Simulation summary

Compound & Symmetry & Theory & Result \\
\hline
scrutinyite-type SnO$_2$ & - & MACE-MPA-0 (machine-learned potential) & unit cell volume 147.4 Å³; number of formula units Z 4 \\
TiSnO$_4$ & I4$_1$md & r2SCAN meta-GGA & unit cell volume (Z = 4) 270.7 Å³; volume per atom 11.28 Å³ \\
LaCuOTe & P4/nmm & GGA-PBEsol & unit cell volume 156.9 Å³; number of formula units Z 2 \\
ScGeSbTe$_4$ & R3m & DFT-LDA & unit cell volume (hexagonal axes) 598.6 Å³; number of formula units Z 3 \\